| compound | space group | measured | method | result |
|---|---|---|---|---|
| BaMg5Bi4 | P-3m1 | - | r²SCAN+rVV10 | root mean square atomic displacement (Ba, ∥ c, 298 K) 0.113 angstrom; square root of the mean-square displacement (MSD) of Ba along an axis normal to c at 298 K 0.114 angstrom; root mean square atomic displacement (Mg, ∥ c, 298 K) 0.135 angstrom; square root of the mean-square displacement (MSD) of Mg along an axis normal to c at 298 K 0.138 angstrom; root mean square atomic displacement (Bi, ∥ c, 298 K) 0.109 angstrom; square root of the mean-square displacement (MSD) of Bi along an axis normal to c at 298 K 0.119 angstrom |
| CuI | P4/nmm | CuI (F-43m): refractive index = 2.346 (at 589 nm, 298 K); CuI (marshite, F-43m): refractive index = 2.346 (at 589 nm, natural crystal) | r²SCAN+rVV10 shifted to the HSE06 gap | index of refraction at 589 nm for light polarized perpendicular to the c-axis 2.42; real part of the refractive index for E ∥ c at 589 nm 2.45 |